crystal; symmetry; system; measured; method; result
Rh6Al2B; Fm-3m; -; -; r2SCAN; "cell parameter a 7.805 Å; density 9.532 g/cm³; mean NN distance 2.180 Å"
CoAsS; Pmn21; O substituting for S, 1 in 8; -; r2SCAN; "cell parameter a 3.439 Å; b-axis lattice constant 4.558 Å; lattice constant c 5.505 Å; average of the 4 shortest interatomic distances from the doping site 2.196 Å; relative change in volume per atom -2.147 %"
DyTi2Ga4; I4/mmm; -; a = 6.717, c = 5.482 Å (YbMo2Al4 type); PBEsol; "cell parameter a 6.677 Å; lattice constant c 5.382 Å"
γ′-tetrairon nitride; Pm-3m; -; a = 3.8 Å (γ' (cubic)); r2SCAN; cell parameter a 3.794 Å